Computed values

* ABW-type CsAlSiO4: r²SCAN (remark: signs depend on the cell's orientation) nonlinear optical coefficient d32 -0.29 pm/V, nonlinear optical coefficient d33 0.24 pm/V, nonlinear optical coefficient d31 -0.01 pm/V